Calculated properties

PBEsol+DMFT run on PbRhTa (F-43m) finished: calculated energy gap = 1.09 eV